With r2SCAN+rVV10, we obtain for C17H10N4O5 [C2/c] a mean atomic volume of 9.0 Å³ per atom.
With PBEsol, we obtain for AgCuCdSnSe4 [I-4] a mean atomic volume of 25.5 Å³ per atom.
Calculations on ordered Hg0.5Zn0.5Te [Pmn2_1] with r2SCAN+rVV10 yield a mean atomic volume of 31.2 Å³ per atom.
Calculations on Mn2Fe3Pt2Pd [Pmm2] with r2SCAN (remark: not the ground state; doubtful: it relaxed to a cell whose proportions differ from the given one's by over 8%) yield a mean atomic volume of 14.1 Å³ per atom.